formula	space group	system	functional	remark	result	experiment
3R-CuAlO2	-	-	r2SCAN, from the elastic constants	-	longitudinal elastic wave velocity of the polycrystalline aggregate 7.72 km s⁻¹; polycrystalline shear wave velocity vs 4.15 km s⁻¹; ΘD (elastic) 621 K	-
MgAlSiN3	P21	-	HSEsol	-	theoretical Eg (direct) 5.869 eV; hole effective mass mh* harmonically averaged over directions 1.331 m_0; arithmetic mean of the Voigt and Reuss shear moduli 119.8 GPa; Hill-averaged Young's modulus 300.0 GPa; Poisson's ratio νH in the Hill approximation 0.252; isotropic aggregate VP 10.56 km s⁻¹	-
K2TlVCl6	P-1	-	r2SCAN+U+rVV10	-	antiferromagnetic transition temperature 2.6 K; mean-field ordering temperature 3.4 K; Curie–Weiss θ 0.80 K; magnon band width 1.2 meV; maximum magnon velocity 0.39 km s⁻¹; lowest magnon velocity 0.31 km s⁻¹	-
In2Al2N3As	Cmm2	at 4.5 GPa	PBEsol	-	atomic volume 14.8 Å³ per atom	-
Ta2VRu	P4/mmm	-	r²SCAN	-	color coordinate L* 82; CIELAB a* (+ red, − green) -2; b* coordinate in CIELAB colour space 3; C* 3	-
BaCoRuP2	I-4m2	-	r²SCAN	-	imaginary part of the dielectric constant due to interband transitions at 0.5 eV 20; imaginary part of the dielectric constant due to interband transitions at 0.75 eV 9.5; imaginary part of the dielectric constant due to interband transitions at 1 eV 15; imaginary part of the dielectric constant due to interband transitions at 1.25 eV 18; imaginary part of the dielectric constant due to interband transitions at 1.5 eV 21; imaginary part of the dielectric constant due to interband transitions at 2 eV 13	-
VRh6Pt5	Cmmm	-	r²SCAN	-	average imaginary part of the interband relative permittivity (800–2500 nm) 93	-
CuAu-ordered CuAlSe2	P-4m2	-	r2SCAN+rVV10	-	bulk-to-shear modulus ratio 1.70; longitudinal sound velocity 3.39 km s⁻¹; shear wave velocity 1.95 km s⁻¹; average speed of sound 2.16 km s⁻¹; θD 232 K; lower limit of lattice thermal conductivity 0.53 W/m-K	-
Ti-Ta-O glass (cation ratio Ti:Ta = 83:17)	-	-	r2SCAN+rVV10	a learned potential made the glass	volumetric mass density 4.84 g/cc	-
ScRhAu2	I-4m2	(100) surface, 6.1 Å film	PBEsol	-	surface energy per unit area 1.80 J/m2	-
K2CdGeS4	I-4	-	MACE-MPA-0 (machine-learned potential)	-	atomic volume 27.9 Å³ per atom	-
Zr3Pt3In2Al	Amm2	-	r²SCAN	-	volume-normalised absorption cross-section of a small spherical particle in water over 400–700 nm 13 μm²/μm³; volume-normalised absorption cross-section of a small spherical particle in water over 700–1350 nm 3.9 μm²/μm³	-
FeCo2	C2/m	-	r²SCAN	-	elastic constant C46 27.8 GPa	-
FeNi4	I4/m	-	LDA	-	total magnetic moment per atom 1.02 μB per atom	FeNi4 (fcc, Fm-3m): saturation moment per atom 1 μB (0 K)
BaO4Br2	Ccce	-	r2SCAN+D3(BJ)-ATM	-	mean clamped-ion dielectric constant 3.236; isotropically averaged refractive index n(λ → ∞) 1.799	-
Nb2W3Mo4	P-3m1	under biaxial strain of +1% in the (0001) plane	HISS	-	theoretical band gap 0.00 eV	-
SiC0.46N0.127 glass (mass density 2.592 g cm⁻³)	-	-	r²SCAN	a learned potential made the glass	static dielectric constant 15.6	-
Hf2Sn2S5Se3	Pm	neutral Se vacancy (site 3 of 3), 24-atom host supercell, chemical potentials taken from the elemental phases	rVV10	-	defect formation enthalpy ΔHf 3.56 eV	-
hexagonal AlN (10-10)/rhombohedral CaGa2As2 (10-14) heterojunction	-	-	r2SCAN+rVV10 with HSE06 band edges	-	VBO (film − the substrate) -3.40 eV; CBO (film − the substrate) 1.84 eV	-
rock-salt LiI	-	-	optB88-vdW	-	single-crystal elastic constant C33 38.4 GPa; single-crystal elastic constant C44 15.5 GPa; single-crystal elastic constant C66 15.5 GPa	C44 14.07 GPa (NaCl type, single crystal, 295 K)
Pd5Au2Sb	I4/mmm	(100)-oriented surface, slab thickness = 10.2 Å	r²SCAN	-	mean density of states in a window of roughly ±0.2 eV centred on EF 0.497 states/eV per atom	-
Y2Pt9Ge	P4/mmm	-	r²SCAN	-	unscreened Drude ħω_p 3.28 eV; minimum unscreened plasma energy over polarizations 2.79 eV; energy of the lowest plasmon mode 13.00 eV; solar absorptance of an opaque sample 43 %; visible light transmission (VLT) through a 10 nm film 15 %; spectral width of the indefinite-permittivity range 0.00 eV	-
K3PaSn2S6	C2/m	-	r2SCAN+rVV10	-	shortest Pa–S distance 2.67 angstrom; shortest Sn–S distance 2.89 angstrom; shortest K–S distance 3.13 angstrom	-
Na5NiO4	Pbca	-	r2SCAN+U	-	formation energy -1.38 eV atom⁻¹	-